First-principles data

## AgGaO2 (Pna21)
DFT-r2SCAN results
electron–LO-phonon coupling constant α_e: 0.998
electron polaron binding energy: 48 meV
effective mass of the electron polaron: 0.29 m_e
⟨ħω_LO⟩: 48 meV

## Sn2Ca5As6 (Pbam, #55)
r2SCAN+rVV10 and r2SCAN results
electron–LO-phonon coupling constant α_e: 0.362
electron polaron binding energy: 9.3 meV
effective mass of the electron polaron: 0.17 m_e
Fröhlich electron-phonon coupling parameter for holes: 0.557
polaron binding energy for holes: 14 meV
polaronic hole mass: 0.38 m_e

## AlSrON (Pca21, #29)
DFT-r2SCAN results
electron–LO-phonon coupling constant α_e: 1.81
electron polaron binding energy: 103 meV
effective mass of the electron polaron: 0.53 m_e
Fröhlich electron-phonon coupling parameter for holes: 4.48
polaron binding energy for holes: 267 meV
polaronic hole mass: 7.7 m_e

## CuNa2P (Cmcm, #63)
DFT-r2SCAN results
electron–LO-phonon coupling constant α_e: 0.683
electron polaron binding energy: 19 meV
effective mass of the electron polaron: 0.30 m_e
Fröhlich electron-phonon coupling parameter for holes: 0.926
polaron binding energy for holes: 25 meV
polaronic hole mass: 0.82 m_e